First-principles data

With DFT-PBEsol, we obtain for ordered Sn0.5625Si0.4375 (space group No. 156) (under biaxial strain of +1.5% in the (0001) plane) an electronic density of states near the Fermi level (within about 0.4 eV) of 0.172 states/eV per atom, a strain energy Es of 4.269 meV atom⁻¹ and a half-trace of the in-plane stress tensor (compression negative) of 1.554 GPa.